Compound, Symmetry, Method, Result
monoclinic MgCoFe2Mo2O8, "C2/m, monoclinic", r2SCAN+U, "energy gain of the lowest magnetic state found (collinear or noncollinear) over the trial's own order 9.8 meV per magnetic atom; frozen-geometry noncollinear (NCL) energy gain 3.3 meV per magnetic atom; energy lowering from the most stable collinear to a non-collinear spin structure 9.8 meV per magnetic atom; energy gain of noncoplanar order over the lowest coplanar or collinear state 0.0 meV per magnetic atom; energy gain of the most stable spin configuration, collinear or otherwise, over ferromagnetic alignment 227 meV per magnetic atom"
tetragonal Pd7SnSb2, "I4/mmm, tetragonal", r2SCAN meta-GGA, ρλ along the worst axis 21.5 ×10⁻¹⁶ Ω m²